Within Meep, on r2SCAN with the gap of HSE06, zincblende magnesium selenide (space group No. 216) is found to have a wire grid's extinction ratio at 365 nm of 0.1 dB and a wire grid's transmittance at 365 nm of 96 %.